With PET-MAD-S 1.6 (machine-learned potential), we obtain for TlTaF6 (R-3m) a lowest ω$_{opt}$(Γ) (< 0 if imaginary) of -73.72 1/cm.

Calculations on Rb3KSe2 (P-4m2) with PBEsol yield a lowest ω$_{opt}$(Γ) (< 0 if imaginary) of 51.67 1/cm, a direction-averaged optical dielectric constant of 3.401, a mean κ$_{lat}$ (T = 300 K) of 1.272 W m⁻¹ K⁻¹, a lattice thermal conductivity perpendicular to the c axis at room temperature of 1.305 W m⁻¹ K⁻¹, a c-axis phonon thermal conductivity κ$_{ph}$ at room temperature of 1.207 W m⁻¹ K⁻¹ and an average lattice thermal conductivity of the isotopically pure crystal at room temperature of 1.276 W m⁻¹ K⁻¹.

With PET-OMat-S (machine-learned potential), we obtain for tetragonal AuNi$_{2}$Sn (P4/mmm, #123) a lowest ω$_{opt}$(Γ) (< 0 if imaginary) of 64.18 1/cm.

Calculations on tetragonal Ca$_{3}$In$_{2}$Al (P4/mmm, #123) with PBEsol yield a lowest ω$_{opt}$(Γ) (< 0 if imaginary) of 71.22 1/cm.

Calculations on tetragonal BeZn$_{3}$Te$_{4}$ (P-4m2, #115) (biaxial ε$_{∥}$ = -2.4%, (100) plane) with PBEsol yield a lowest ω$_{opt}$(Γ) (< 0 if imaginary) of 45.87 1/cm, a direction-averaged optical dielectric constant of 8.644 and a direction-averaged n(0) of 2.940.

Calculations on tetragonal LuRu$_{2}$GeSi (I4mm, #107) with SevenNet-0 (machine-learned potential) yield a lowest ω$_{opt}$(Γ) (< 0 if imaginary) of 55.63 1/cm.

With PET-OMat-S (machine-learned potential), we obtain for orthorhombic Mn$_{2}$FeCo (Pmm2, #25) (4 GPa) a lowest ω$_{opt}$(Γ) (< 0 if imaginary) of 162.7 1/cm.

Calculations on rhombohedral SrAuZnGa (R3m, #160) with BEEF-vdW yield a lowest ω$_{opt}$(Γ) (< 0 if imaginary) of 51.17 1/cm.

With PET-MAD-S 1.6 (machine-learned potential), we obtain for MoSi2-type Ti$_{2}$Pd (I4/mmm, #139) (biaxial ε$_{∥}$ = +0.75%, (110) plane) a lowest ω$_{opt}$(Γ) (< 0 if imaginary) of 157.3 1/cm.

Calculations on rhombohedral CdPbF$_{6}$ (R-3, #148) with r²SCAN yield a lowest ω$_{opt}$(Γ) (< 0 if imaginary) of 91.68 1/cm.

Calculations on tetragonal FeAgCu$_{2}$ (I-4m2, #119) with LDA yield a lowest ω$_{opt}$(Γ) (< 0 if imaginary) of 147.2 1/cm.

Calculations on rhombohedral Be$_{2}$CdZn$_{2}$S$_{5}$ (R3m, #160) with r²SCAN yield a lowest ω$_{opt}$(Γ) (< 0 if imaginary) of 42.75 1/cm.

Calculations on tetragonal SrCo$_{2}$Sn$_{2}$ (I4/mmm, #139) with PBEsol yield a lowest ω$_{opt}$(Γ) (< 0 if imaginary) of 82.34 1/cm.

Calculations on InAlPAs (Pmm2) with r²SCAN yield a lowest ω$_{opt}$(Γ) (< 0 if imaginary) of 50.28 1/cm.

With SevenNet-l3i5 (machine-learned potential), we obtain for tetragonal Zr$_{2}$AgAl$_{2}$ (P4/mbm, #127) (remark: doubtful: it relaxed to a cell whose proportions differ from the given one's by over 8%) a lowest ω$_{opt}$(Γ) (< 0 if imaginary) of 55.96 1/cm.

With LDA, we obtain for tetragonal Hg$_{5}$S$_{3}$Te$_{2}$ (I-4m2, #119) a lowest ω$_{opt}$(Γ) (< 0 if imaginary) of 10.44 1/cm.

With Stillinger-Weber (force field), we obtain for rhombohedral CdHg$_{4}$SeTe$_{4}$ (R3m, #160) (biaxial ε$_{∥}$ = +3%, (11-20) plane) a lowest ω$_{opt}$(Γ) (< 0 if imaginary) of 22.94 1/cm.

Calculations on orthorhombic Ga$_{4}$AlP$_{4}$Sb (Imm2, #44) (biaxial ε$_{∥}$ = -3%, (001) plane) with r²SCAN yield a lowest ω$_{opt}$(Γ) (< 0 if imaginary) of 62.37 1/cm.

With PBEsol, we obtain for cubic K$_{3}$TaTe$_{4}$ (I-43m, #217) a lowest ω$_{opt}$(Γ) (< 0 if imaginary) of 45.84 1/cm and a n$_{e}$ − n$_{o}$ of 0.000.

Calculations on chalcopyrite copper aluminum diselenide with LC-ωPBE yield a lowest ω$_{opt}$(Γ) (< 0 if imaginary) of 67.98 1/cm.

With PBEsol, we obtain for monoclinic Ba$_{2}$CuNiO$_{4}$ (C2/m, #12) (-3% biaxial (001) strain at constant perpendicular cell length) a lowest ω$_{opt}$(Γ) (< 0 if imaginary) of 54.80 1/cm.

Calculations on KCd4Sb3 (P4/mmm) with HSE06 yield a lowest ω$_{opt}$(Γ) (< 0 if imaginary) of -26.78 1/cm.

Calculations on trigonal Ta$_{2}$WSiC$_{4}$ (P3m1, #156) (biaxial ε$_{∥}$ = +1.6%, (0001) plane) with r²SCAN yield a lowest ω$_{opt}$(Γ) (< 0 if imaginary) of 59.44 1/cm.

With MACE-MPA-0 (machine-learned potential), we obtain for rhombohedral Cd$_{3}$HgS$_{2}$Se$_{2}$ (R-3m, #166) a lowest ω$_{opt}$(Γ) (< 0 if imaginary) of -38.22 1/cm.

Calculations on V3MoN2 (P3m1) with PBEsol yield a lowest ω$_{opt}$(Γ) (< 0 if imaginary) of 85.23 1/cm.

With r²SCAN, we obtain for rhombohedral PdPt$_{2}$Bi$_{2}$ (R-3m, #166) (+2% biaxial (0001) strain at constant perpendicular cell length) a lowest ω$_{opt}$(Γ) (< 0 if imaginary) of 64.87 1/cm.

Calculations on trigonal InGa$_{3}$P$_{2}$Sb$_{2}$ (P3m1, #156) (+3% biaxial (0001) strain at constant perpendicular cell length) with PBEsol yield a lowest ω$_{opt}$(Γ) (< 0 if imaginary) of 37.97 1/cm.

With PBEsol, we obtain for CdY4Se7 (Cm) a lowest ω$_{opt}$(Γ) (< 0 if imaginary) of 43.84 1/cm.

Calculations on tetragonal TaNb$_{7}$ (I4/mmm, #139) with PET-MAD-S 1.6 (machine-learned potential) yield a lowest ω$_{opt}$(Γ) (< 0 if imaginary) of 85.81 1/cm.

With r²SCAN, we obtain for tetragonal ZnAl$_{2}$Se$_{4}$ (zinc aluminum selenide) (I-42m, #121) (biaxial ε$_{∥}$ = +2%, (110) plane) a lowest ω$_{opt}$(Γ) (< 0 if imaginary) of 91.74 1/cm.

Calculations on monoclinic TaW$_{2}$Ru (C2/m, #12) with HSE06 yield a lowest ω$_{opt}$(Γ) (< 0 if imaginary) of 50.85 1/cm.

Calculations on Cd3Hg3Se2Te4 (Cm) (-1.2% uniaxial strain along [010]) with Stillinger-Weber (force field) yield a lowest ω$_{opt}$(Γ) (< 0 if imaginary) of 40.26 1/cm.